{"compound": "Cs2AuCl", "space_group": "Cmcm, #63", "method": "DFT (LDA)", "bulk elastic modulus [GPa]": 20}
{"compound": "NaLuAg2Cl6", "space_group": "R3, #146", "system": "at 6 GPa", "method": "MACE-MPA-0 (machine-learned potential)", "bulk elastic modulus [GPa]": 57}